Q: What does rev-vdW-DF2 give for hcp Hf (P63/mmc)?
A: The unit-cell volume (2 atoms) is 43.76 Å³.

Task: estimate the DFT-PBEsol result for orthorhombic Sr4Zn3Si (Pmm2).
Answer: unit cell volume 235.8 Å³ and number of formula units Z 1

Q: What does r2SCAN+rVV10 give for Cs2NaSbCl6 double perovskite (Fm-3m)?
A: The cell volume is 1217 Å³ and the number of formula units Z is 4.

Task: estimate the MACE-MPA-0 (machine-learned potential) result for CoAu3 (P4/mmm) (remark: not the ground state).
Answer: volume of the unit cell (4 atoms) 65.60 Å³

Task: estimate the DFT-PBEsol result for KTl (P63/mmc).
Answer: unit cell volume 305.3 Å³ and number of atoms in the cell 8

Task: estimate the SCAN+rVV10 result for cubic antiperovskite Li3SH.
Answer: unit-cell volume 53.46 Å³ and number of formula units Z 1

Task: estimate the optPBE-vdW result for monoclinic NaPS (P2_1/m).
Answer: unit-cell volume (Z = 2) 136.5 Å³

Q: What does SG4 give for trigonal Ni2In3 (P-3m1)?
A: The unit-cell volume (5 atoms) is 86.74 Å³.

Task: estimate the PET-OMat-S (machine-learned potential) result for orthorhombic Fe2NiB (Pnma).
Answer: cell volume V 154.5 Å³ and number of formula units Z 4

Q: What does DFT-PBEsol give for tetragonal CaSn2As (P4/mmm)?
A: The cell volume V (Z = 1) is 95.97 Å³ and the volume per atom is 23.99 Å³.

Q: What does DFT-r2SCAN give for Cu3TaTe4 (P-43m)?
A: The cell volume is 211.8 Å³ and the number of formula units Z is 1.

Task: estimate the DFT-r2SCAN result for cubic lanthanum manganese oxide (Im-3).
Answer: cell volume (Z = 8) 478.0 Å³

Q: What does DFT-HSE06 give for triclinic InBi3Ta4O16 (P1)?
A: The conventional cell volume is 315.9 Å³ and the number of atoms in the cell is 24.

Q: What does DFT-r2SCAN give for monoclinic BaSr(O2)2 (C2/m)?
A: The unit-cell volume is 186.8 Å³ and the number of formula units Z is 2.

Task: estimate the r2SCAN+D4 result for orthorhombic Sr2Ag2PSb (Amm2).
Answer: conventional cell volume (12 atoms) 308.6 Å³ and volume per atom 25.72 Å³

Task: estimate the PET-OMat-S (machine-learned potential) result for cubic disodium disulfide (Fm-3m).
Answer: unit cell volume 189.0 Å³, number of atoms in the cell 8 and volume per atom 23.63 Å³

Task: estimate the r2SCAN+rVV10 result for monoclinic CdAsBr (P2_1/m).
Answer: unit cell volume 172.1 Å³, number of atoms in the cell 6 and volume per atom 28.68 Å³

Q: What does MACE-MPA-0 (machine-learned potential) give for rhombohedral In3GaSb4 (R-3m)?
A: The unit cell volume (hexagonal axes) is 657.9 Å³ and the number of formula units Z is 3.

Task: estimate the MACE-MPA-0 (machine-learned potential) result for trigonal Pd2AuAgSn4 (P-3m1).
Answer: conventional cell volume 178.2 Å³ and number of formula units Z 1

Q: What does WC give for cubic dicesium sodium yttrium hexachloride (Fm-3m)?
A: The volume of the conventional unit cell is 1182 Å³, the number of atoms in the cell is 40 and the volume per atom is 29.55 Å³.

Q: What does DFT-PBEsol give for trigonal AuGeBi (P3m1)?
A: The cell volume (Z = 1) is 69.85 Å³.

Q: What does rSCAN give for trigonal MgPbSnS3 (P3m1)?
A: The volume of the conventional unit cell is 137.8 Å³ and the number of atoms in the cell is 6.

Q: What does DFT-r2SCAN give for MoO3 (Pbcm)?
A: The unit cell volume (16 atoms) is 227.4 Å³ and the volume per atom is 14.21 Å³.

Task: estimate the GAM result for CsCl-type NiIn.
Answer: unit-cell volume (2 atoms) 31.94 Å³

Q: What does DFT-r2SCAN give for HfIrPdIn (F-43m)?
A: The unit cell volume (16 atoms) is 276.3 Å³.

Q: What does r2SCAN+rVV10 give for orthorhombic potassium monophosphide (P2_12_12_1)?
A: The cell volume (Z = 8) is 435.2 Å³ and the volume per atom is 27.20 Å³.

Q: What does DFT-r2SCAN give for orthorhombic Ra3Au (Immm)?
A: The volume of the unit cell is 479.7 Å³ and the number of atoms in the cell is 8.

Task: estimate the DFT-PBEsol result for trigonal Cd8S5Se3 (P3m1).
Answer: volume of the conventional unit cell 417.7 Å³ and number of formula units Z 1

Task: estimate the DFT-PBEsol result for hexagonal CdZr3C2 (P6_3/mmc).
Answer: cell volume 193.0 Å³, number of atoms in the cell 12 and volume per atom 16.08 Å³

Q: What does DFT-r2SCAN give for cubic Ba4Cu3MnO12 (Im-3m)?
A: The unit-cell volume (Z = 2) is 493.6 Å³ and the volume per atom is 12.34 Å³.

Q: What does r2SCAN+rVV10 give for NHF6 (I-4m2)?
A: The conventional cell volume is 236.8 Å³ and the number of atoms in the cell is 16.

Task: estimate the DFT-PBE result for rhombohedral Mn3WO6 (R3).
Answer: volume of the conventional unit cell (hexagonal axes) 344.7 Å³, number of atoms in the cell 30 and volume per atom 11.49 Å³